DFT results

r²SCAN+rVV10 predicts that the strontium calcium nitride SrCaN (P3m1, no. 156) has an exfoliation energy (E_exf) of 68.8 meV Å⁻², a per-atom exfoliation energy of 271 meV per atom, an interlayer binding energy for an energetically more favourable stacking of 69.5 meV Å⁻², a N(EF) of the monolayer of 0.52 per eV per atom and a ΔV_vac across the monolayer of 0.10 eV.
r²SCAN+rVV10 shifted to the HSE06 gap predicts that the francium sodium holmium chloride Fr2NaHoCl6 (Fm-3m, no. 225) (remark: 4f levels left out) has a RI (long-wavelength limit) of 1.70, an electronic contribution to the dielectric constant of 2.90, a refractive index at a wavelength of 589 nm of 1.72, an Abbe value of 47, an absorption threshold for vertical transitions at α = 1 μm⁻¹ of 6.82 eV and a computed absorption onset relative to the band gap of 0.14 eV.
DFT-r2SCAN gives intermetallic Ni3Al (P63/mmc, no. 194) a Ni-3d N(EF) per eV per Ni atom of 0.80 and an Al-3p N(EF) per eV per Al atom of 0.15.
r²SCAN+rVV10 with HSE06 band edges gives a missing scandium atom in rubidium yttrium scandium telluride Rb2YScTe4 (P2/m, no. 10) (remark: further charges may be stable) a (2-/+) thermodynamic transition level above the valence band edge of 0.58 eV, a (2-/+) thermodynamic transition level below the conduction band edge of 1.18 eV, a (3-/2-) thermodynamic transition level above the valence band edge of 1.00 eV and a (3-/2-) thermodynamic transition level below the conduction band edge of 0.77 eV.
DFT-HSE06 gives HfTl2I5Cl (I4mm, no. 107) a computed band gap of 2.5 eV.
r²SCAN+rVV10 gives Pm-3m KZnF3(100) on Fm-3m Cs2TeBr6(100) an ideal work of separation (W_sep) of 0.21 J/m2, a shortest nearest-neighbour distance across the interface of 3.20 Å and an interface dipole potential step ΔV of -0.19 eV.
DFT-r2SCAN predicts that the (101) surface of YB4 (P4/mbm) (6.9 Å film) has a computed band gap of 0.0 eV. As measured, bulk YB4 (tetragonal, P4/mbm) has a band gap of 0 eV (a metal, no gap).
DFT-r2SCAN gives SrScSi4N7 (P63mc) (at 300 K) a median MFP of heat-carrying phonons of 51 nm, a median group velocity of heat-carrying phonons of 4.6 km/s and a median lifetime of heat-carrying phonons of 11 ps.